Q: What does r²SCAN give for monoclinic La8Al3Ge9 (C2/m, No. 12)?
A: The Fermi-level density of states is 0.41 per eV per atom.

Q: What does r²SCAN give for tetragonal V2ZnGa (P4/mmm, No. 123)?
A: The Fermi-level density of states is 0.33 per eV per atom.